Simulation summary

According to r²SCAN, ReScLi2N4 [No. 24] has a formation energy of -0.93 eV/atom.
According to mBEEF, CuAcSeO6 [No. 149] has a formation energy of -1.67 eV/atom.
At the mBEEF level, Ba3CaS4 [Cmmm] shows a formation energy of -2.36 eV/atom.
According to r2SCAN+rVV10, Sb4B19O2N17Br5F [No. 1] has a formation energy of -1.33 eV/atom.
According to r²SCAN, Mn8Ti3Hf [No. 156] has a formation energy of -0.15 eV/atom.
At the r²SCAN level, Sn2Au2LaBa [No. 164] shows a formation energy of -0.87 eV/atom.
At the r²SCAN level, Bi4InPd15 [No. 123] shows a formation energy of -0.28 eV/atom.
According to r²SCAN, Pt3Cu3Se8 [No. 166] has a formation energy of -0.33 eV/atom.
According to r²SCAN, a chemically disordered alloy of NiAl0.733Zn0.267 [No. 221] has a formation energy of -0.56 eV/atom.
According to PET-OMat-S (machine-learned potential), CdNaRbSe2 [No. 119] has a formation energy of -0.94 eV/atom.
At the r²SCAN level, MgHf3B8 [P6/mmm] shows a formation energy of -0.84 eV/atom.
At the r2SCAN+rVV10 level, BiAsS3 [No. 4] shows a formation energy of -0.27 eV/atom.
At the r2SCAN+rVV10 level, BiAuKRb [No. 11] shows a formation energy of -0.49 eV/atom.
At the SevenNet-l3i5 (machine-learned potential) level, Y5O [R-3m] shows a formation energy of -0.73 eV/atom.
According to r2SCAN+rVV10, CaCuCrTe3 [P21/m] has a formation energy of -0.80 eV/atom.
According to r2SCAN+rVV10, ternary skutterudite Ge3Ir2S3 [R-3] has a formation energy of -0.59 eV/atom.
At the SevenNet-l3i5 (machine-learned potential) level, SnPdPtMg [No. 216] shows a formation energy of -0.68 eV/atom.
According to r2SCAN+rVV10, KAgSn2I6 [R3] has a formation energy of -0.66 eV/atom.
At the r²SCAN level, Sc2O2S [No. 164] shows a formation energy of -3.36 eV/atom. In experiments on Sc2O2S (hexagonal, P63/mmc), the formation enthalpy is -1828 kJ/mol (298 K).
According to r²SCAN, AgK2H3 [No. 64] has a formation energy of -0.21 eV/atom.
At the r2SCAN+U level, Mn2AmCmO6 [No. 31] shows a formation energy of -2.80 eV/atom.
At the r2SCAN+U+rVV10 level, MnTl3Rb3Cl8 [No. 166] shows a formation energy of -1.65 eV/atom.
At the PET-OMat-S (machine-learned potential) level, Ta3In [P4/mmm] shows a formation energy of 0.06 eV/atom.
According to r2SCAN+U, CrCaF5 [No. 15] has a formation energy of -3.56 eV/atom.